Calculated properties

NaAl(CO3)2 in P-31c by DFT (r2SCAN) => volume of the unit cell (Z = 2) 196.0 Å³
BaTiAs2O8 in C2/m by vdW-DF2 => volume of the unit cell 380.7 Å³, number of atoms in the cell 24
Ru7Ga3 in C2/m by DFT (PBEsol) => volume of the unit cell (20 atoms) 271.4 Å³
In17RuMo2SbO36 in #1 by DFT (r2SCAN) => volume of the unit cell 693.1 Å³, number of formula units Z 1
YScPtAu in #216 by DFT (r2SCAN) => volume of the unit cell 325.4 Å³, number of formula units Z 4
Li8Cd2As2Se3 in R-3m by r²SCAN+rVV10 => volume of the unit cell (hexagonal axes) 853.6 Å³, number of formula units Z 3, volume per atom 18.97 Å³
Mn8InSn3S16 in #47 by DFT (r2SCAN) => volume of the unit cell 558.3 Å³, number of formula units Z 1
Ba2ZnIn in #139 by hybrid DFT (HSE06) => volume of the unit cell 298.3 Å³, number of atoms in the cell 8
La2GeI2 in #166 by rev-vdW-DF2 => volume of the unit cell (hexagonal axes) 556.0 Å³, number of formula units Z 3, volume per atom 37.07 Å³
Cs2CaMgAg2S4 in #21 by SevenNet-0+D3(BJ) (machine-learned potential) => volume of the unit cell 564.2 Å³, number of atoms in the cell 20
Cs2NpO2(SO4)2 in #14 by r²SCAN+U => volume of the unit cell (60 atoms) 1092 Å³, volume per atom 18.20 Å³
La2Pd3ZnAl4 in #115 by DFT (r2SCAN) => volume of the unit cell 198.5 Å³, number of formula units Z 1
YHfPtPd in #216 by MACE-MPA-0 (machine-learned potential) => volume of the unit cell (Z = 4) 317.1 Å³
CrRh4CuAl2 in #123 by SevenNet-l3i5 (machine-learned potential) => volume of the unit cell 107.3 Å³, number of formula units Z 1
La4ZrN5 in #12 by DFT (r2SCAN) => volume of the unit cell 339.8 Å³, number of formula units Z 2
Cs2NaGaBr6 in #225 by TM => volume of the unit cell 1267 Å³, number of formula units Z 4
CuP2 in C2/c by DFT (r2SCAN) => volume of the unit cell (Z = 4) 191.0 Å³
PbCu2O2 in C2/c by DFT (r2SCAN) => volume of the unit cell (Z = 4) 300.6 Å³
Ag2Te3 in #43 by DFT (r2SCAN) => volume of the unit cell 1243 Å³, number of formula units Z 8
MnP-type NiSi in Pnma by DFT (PBEsol) => volume of the unit cell (Z = 4) 94.40 Å³
Cd2Hg2ZnSe4S in #8 by Stillinger-Weber (force field) => volume of the unit cell 523.2 Å³, number of formula units Z 2
AlAg in #59 by DFT (PBEsol) => volume of the unit cell (Z = 2) 64.50 Å³, volume per atom 16.13 Å³
Cs2Co2O5 in #64 by r²SCAN+U => volume of the unit cell (36 atoms) 746.3 Å³
Mg2PdGa3 in Pmm2 by DFT (PBEsol) => volume of the unit cell 103.0 Å³, number of formula units Z 1
BN in F-43m by PBEsol, at 300 K with vibrations, on the crystal relaxed again in that => volume of the unit cell (8 atoms) 47.44 Å³
La2Pt3AuSi4 in Amm2 by PET-OMat-S (machine-learned potential) => volume of the unit cell 385.8 Å³, number of formula units Z 2
MgAg2In2 in #59 by DFT (r2SCAN) => volume of the unit cell (10 atoms) 214.2 Å³
Ca2AsH in P4/mmm by MACE-MPA-0 (machine-learned potential) => volume of the unit cell (4 atoms) 87.62 Å³, volume per atom 21.91 Å³
Ba2PdTeO6 in #87 by DFT (r2SCAN) => volume of the unit cell (Z = 2) 290.6 Å³, volume per atom 14.53 Å³
Sr4Rh2HfO9 in #150 by DFT (r2SCAN) => volume of the unit cell (Z = 3) 662.4 Å³
SnSi4Ge5 in Imm2 by DFT (r2SCAN) => volume of the unit cell 454.3 Å³, number of formula units Z 2
HfRuPtSi2 in #119 by DFT (PBEsol) => volume of the unit cell 152.1 Å³, number of formula units Z 2, volume per atom 15.21 Å³